First-principles data

1. MnAu4In (P4/mmm, no. 123): r²SCAN ωp 5.97 eV, rms electron group velocity at EF 9.25 ×10⁵ m/s, bulk resistivity × electron mean free path 13.8 ×10⁻¹⁶ Ω m², smallest principal plasma frequency 3.02 eV, maximum plasma frequency 6.99 eV, ρλ product along the best axis 10.2 ×10⁻¹⁶ Ω m²
2. non-crystalline Zr–Ti–Nb–O (16.4 at.% Zr, 12.8 at.% Ti, 3.6 at.% Nb and 67.3 at.% O): r2SCAN+rVV10 (remark: a learned potential made the glass) ε∞ 4.97, static dielectric constant ε0 26.0
3. monolayer arsenene on W(110): r2SCAN+rVV10 (remark: the sheet didn't stay whole) unrelaxed separation energy per unit area 2.694 J/m², interlayer distance 2.324 Å, WF of the contact 5.053 eV, change in vacuum level upon adsorption of the 2D material -0.467 eV
4. Na2LiAlF6 (P21/c), at 300 K: r²SCAN wavenumber below which modes carry 50% of the heat in a polycrystal with 100 nm grains 71 cm-1, wavenumber below which modes carry 90% of the heat in a polycrystal with 100 nm grains 362 cm-1